According to r2SCAN+rVV10 with independent particles and HSE06's gap, at long wavelengths, Ba4LaSbTe4 (I4/mmm) has a static birefringence Δn (IPA) of 0.183 and a zero-frequency IPA refractive index n(0) of 2.75. At the DFT (PBEsol) level, HfZrTiN$_{3}$ (I4mm, no. 107) shows an E$_{form}$ of -1.9 eV/atom.